Formula & Space group & Theory & Result \\
\hline
Al$_{6}$CuPd$_{5}$ & Cmmm & r2SCAN & Pd-4d N(E$_{F}$) per eV per Pd atom 0.17; Cu-3d N(E$_{F}$) per eV per Cu atom 0.064; Al-3p N(E$_{F}$) per eV per Al atom 0.26 \\
Ni5Zn2Sb & I4/mmm & r2SCAN & Ni-3d N(E$_{F}$) per eV per Ni atom 0.57; Zn-3d N(E$_{F}$) per eV per Zn atom 0.015; Sb-5s N(E$_{F}$) per eV per Sb atom 0.095; Sb-5p N(E$_{F}$) per eV per Sb atom 0.31 \\